First-principles data

Y2Au2Sn [P4/mbm, no. 127] by r2SCAN → L* 82, a* 1, colour coordinate b* 5, colour coordinate C* (CIELAB) 5
melt-quenched amorphous In0.75Si0.19Sn0.06O1.625 by r2SCAN+rVV10 (remark: a learned potential made the glass; this method failed its lab check; its conductivities tend to be low) → thermal conductivity at 100 K from Allen-Feldman theory 0.410 W/m·K, thermal conductivity at 150 K from Allen-Feldman theory 0.534 W/m·K, thermal conductivity at 200 K from Allen-Feldman theory 0.617 W/m·K, thermal conductivity at 250 K from Allen-Feldman theory 0.673 W/m·K, thermal conductivity at 400 K from Allen-Feldman theory 0.761 W/m·K, thermal conductivity at 500 K from Allen-Feldman theory 0.787 W/m·K